DFT results

At the PBEsol level, TiMoN2 in #174 shows a conventional cell volume of 123.1 Å³, a number of atoms in the cell of 12 and a volume per atom of 10.26 Å³.